Calculated properties

When a neutral vacancy on the Rh sublattice (site 3 of 4) in Ru₂Rh₉Pt (P4/mmm, No. 123) (48-atom supercell, referenced to the pure elements) is calculated with PET-OMat-S (machine-learned potential), the defect formation enthalpy ΔHf is 2.2 eV.
We ran r2SCAN+U on fluorite cerium(IV) oxide and found that its enthalpy of formation is -3.8 eV atom⁻¹. As measured, it has a formation enthalpy of -1088.7 kJ/mol, or -3.7612 eV/atom (298 K).
When ScNiGaN (P4/nmm) is calculated with r2SCAN meta-GGA, the average interband ε₂ between 800 and 2500 nm is 12.
When LiW₆CCl₁₈ (P1, No. 1) is calculated with r2SCAN+U, the n(W 5d) per atom summed over filled states is 4.5, the n(C 2p) per atom summed over filled states is 3.4, the centroid of the occupied C 2p PDOS (E_VBM = 0) is -3.93 eV, the n(Cl 3p) per atom summed over filled states is 5.3 and the centroid of the occupied Cl 3p PDOS (E_VBM = 0) is -3.05 eV.
When Sc2Ir3Al (Cmmm) is calculated with r2SCAN meta-GGA, the average net Bader charge per Sc atom is 1.63 e, the average net Bader charge per Ir atom is -1.78 e and the average net Bader charge per Al atom is 2.10 e.
We ran DD-RSH-CAM on In on Bi's site in Bi3In5S12 (C2/m) (site 4i at 0.45 0 0.29) (remark: further charges may be stable) and found that its (0/-2) CTL above the VBM is 1.80 eV and its (0/-2) CTL below the CBM is 0.44 eV.
We ran HSE06 hybrid DFT on ordered Mg₀.₅Hg₀.₅Te (P4̄m2, No. 115) (biaxial ε∥ = +0.5%, (001) plane) and found that its mean atomic volume is 35 Å^3/atom.
When Ti₂Sn₃O₁₀(100) surface (Cmm2, No. 35) is calculated with r2SCAN meta-GGA, the specific surface energy is 1.1 J/m².